When C₁₈H₁₄ClN₃ (space group P1̄) is calculated with r²SCAN+rVV10, the effective mass of holes at 6° to the b-axis is 2.2 m0 and the mh* (16° from a) is 3.1 m0.
When Ge₂MoO₆ (space group C2/c) is calculated with r²SCAN+U, the m*h,∥c is 1.9 m0, the effective mass of holes in the b direction is 6.1 m0 and the mh* (⊥ bc plane) is 32 m0.
We ran r²SCAN+rVV10 on (NH₃OH)C₃H₂O₂N₉ (space group P1) and found that its mh* at 20° from [111̄] is 1.3 m0, its mh* (13° from a) is 2.2 m0 and its mh* at 16° from [11̄1̄] is 6.0 m0.
When CsCa(N₃)₃·H₂O (space group P1̄) is calculated with r²SCAN, the mh* at 17° from [11̄0] is 3.5 m0, the mh* at 15° from [101] is 11 m0 and the mh* at 15° from [111̄] is 26 m0.
We ran r²SCAN+rVV10 on CsAgNpSe3 (space group Cmcm) and found that its hole effective mass along the a axis is 0.83 m0, its m*h,∥c is 1.1 m0 and its effective mass of holes in the b direction is 25 m0.
We ran r²SCAN+rVV10 on Cs3GaP2 (space group P21/c) and found that its effective mass of holes in the b direction is 2.8 m0, its m*h,∥c is 5.4 m0 and its mh* (⊥ bc plane) is 35 m0.
We ran r²SCAN+U on V₅Pb₂O₁₂ (space group P2/c) and found that its effective hole mass along a direction tilted 5° from the normal to the b–c plane is 5.0 m0, its effective mass of holes in the b direction is 9.8 m0 and its hole effective mass at 5° from the c axis is 14 m0.
We ran r²SCAN on Ag₃SbO₄ (space group P4₁22) and found that its ab-plane hole mass is 2.8 m0 and its m*h,∥c is 4.0 m0.